Calculated properties

NbHfSi2 (Pmmn, orthorhombic); GGA-PBEsol; conventional cell volume (8 atoms) 130.9 Å³
Ga2Al2B2Sb5P (C2); LDA; unit cell volume (24 atoms) 547.9 Å³
RbK4AuP2 (R-3m, rhombohedral); r²SCAN; volume of the conventional unit cell (hexagonal axes) 733.8 Å³; number of formula units Z 3
CdCu3S4 (P3m1, trigonal); PET-OMat-S (machine-learned potential); unit cell volume (Z = 1) 155.7 Å³
EuInN (Cmcm, orthorhombic); r²SCAN; volume of the conventional unit cell 229.0 Å³; number of atoms in the cell 12
Sc3Ni2Ga (P4/mmm, tetragonal); HISS; unit cell volume (Z = 1) 100.1 Å³
V-phase Sc2AlSi2; GGA-PBE; unit-cell volume (Z = 2) 174.5 Å³
LaY2ScIn4 (R-3m, rhombohedral); PET-OMAD-S (machine-learned potential); unit cell volume (hexagonal axes) 613.7 Å³; number of atoms in the cell 24